Calculated properties

## Co<sub>63</sub>W<sub>10</sub>B<sub>27</sub> glass (at.%)
DFT-r2SCAN results
remark: a learned potential made the glass; this method failed its lab check
phononic thermal conductivity k<sub>ph</sub> at 300 K: 0.73 W/m-K

## Fe<sub>74</sub>Zr<sub>12</sub>Si<sub>14</sub> glass (at.%)
DFT-r2SCAN results
remark: a learned potential made the glass; this method failed its lab check
phononic thermal conductivity k<sub>ph</sub> at 300 K: 0.75 W/m-K